InCuAu₂Co (space group No. 156) by DFT-PBEsol -> enthalpy of formation 0.2 eV/atom
ordered Mg₀.₅Hg₀.₅O (space group No. 166), point defect F_O, assuming phase equilibrium with the bulk decomposition products by r2SCAN with HSE06 band edges -> E_form at the VBM (q = +1) -0.57 eV, E_form at the VBM (q = 0) 1.45 eV, E_form at the VBM (q = -1) 4.27 eV
WZr₂Hf₃N₆ (space group No. 156) by PET-OMAD-S (machine-learned potential) -> lowest optical phonon frequency at Γ (imaginary shown as negative) 60.52 cm⁻¹
Ga₂Mn₂Y₂Si (space group No. 12) by DFT-PBEsol -> density of states N(E) averaged over approximately E_F ± 0.2 eV 0.665 states/eV per atom
WSr₃O₆ (space group No. 14) by DFT (r2SCAN) -> enthalpy of formation -3.0 eV/atom
SrPtP₂O₈ (space group No. 15) by DFT (r2SCAN) -> enthalpy of formation -2.2 eV/atom
TiMg₄N₄ (space group No. 2), point defect Ti_Mg, 2i site, fractional coordinates 0.25, 0.74, 0.5, growth regime where this defect forms most readily by r2SCAN with HSE06 band edges (remark: further charges may be stable) -> E_form at the VBM (q = +2) -3.10 eV
Sr₂SnO₈H₈ (space group No. 14), 119Sn Mössbauer spectrum by DFT (r2SCAN) -> isomeric shift of Sn referred to CaSnO₃ or SnO₂ 0.11 mm/s, nuclear quadrupole splitting of Sn 0.38 mm/s, electric field gradient (EFG) V_zz at tin nuclei -4.02 ×10²¹ V/m², quadrupole asymmetry parameter for tin 0.94
BiRbIF₃ (space group No. 12) by DFT (r2SCAN) -> ΔE_hull 25 meV per atom, energy of cohesion 3.46 eV/atom, theoretical density 5.45 g cm⁻³, formation energy E_f calculated with spin–orbit coupling (SOC) -2.218 eV/atom
ZrI2 (space group Pmn21), holes by r2SCAN + spin-orbit coupling (remark: The undoped crystal's own electrons and holes change the coefficient by 10 μV/K or more up to 10¹⁸ per cm³ at 300 K, up to 10²⁰ at 600 K and up to 10²⁰ at 900 K, and the second set's often at heavier doping and lower temperature too. Those values, of which some even have their sign reversed, hang on the gap, and on giving electrons and holes the same relaxation time. r2SCAN usually makes a gap too narrow. HSE06 gives these bands a gap of 0.65 eV) -> maximum PF/τ at 300 K 6.6 ×10¹⁰ W/(m K² s), maximum PF/τ at 600 K 15 ×10¹⁰ W/(m K² s), maximum PF/τ at 900 K 24 ×10¹⁰ W/(m K² s)
VNb₂Se₂S₄ (space group No. 156) by r2SCAN+rVV10 -> number of 4d electrons per niobium atom in filled states 4.0, number of 3d electrons per vanadium atom in filled states 3.8, E_F-referenced center of mass of the occupied V 3d partial DOS -2.02 eV, number of 4p electrons per selenium atom in filled states 4.4, E_F-referenced center of mass of the occupied Se 4p partial DOS -2.84 eV, number of 3p electrons per sulfur atom in filled states 4.4
CrMgAs (space group No. 38) by DFT (r2SCAN) -> enthalpy of formation -0.4 eV/atom
Ga₃Ir₄MnLa₂ (space group No. 115) by DFT (r2SCAN) -> free-carrier plasma frequency 2.51 eV, v_F,rms 3.75 ×10⁵ m/s, resistivity–mean free path product (ρλ) 31.0 ×10⁻¹⁶ Ω m², minimum unscreened plasma frequency 2.32 eV, highest plasma frequency ω_p in any direction 2.60 eV, ρλ along the most favorable axis 29.8 ×10⁻¹⁶ Ω m²
C24H32CuN4O6 (space group P-1), (011) surface, ending in 2 H (out of C2H3) over O, H (out of 3 H), 2 H (out of 3 H), 2 H, C, N, C2H (out of C2H3) and 2 C by r2SCAN+rVV10 -> calculated surface band gap 1.74 eV
InSe2O5F (space group C2221) by DFT (r2SCAN) -> root-mean-square displacement of In along one axis at 298 K 0.094 Å, root-mean-square displacement of Se along one axis at 298 K 0.099 Å, root-mean-square displacement of O along one axis at 298 K 0.128 Å, root-mean-square displacement of F along one axis at 298 K 0.130 Å
Ga₂TlEr₅ (space group No. 140) by DFT (r2SCAN) -> elongation of the Wulff shape 1, Wulff shape flatness 1.04, area fraction of the dominant facet family in the Wulff shape 27 %, weighted surface energy of the Wulff shape 1.25 J m⁻², equilibrium morphology sphericity 0.97